tetragonal PbZrO4 (I41/a) / r²SCAN+rVV10 / unit cell volume: 289.2 Å³ / number of formula units Z: 4 / volume per atom: 12.05 Å³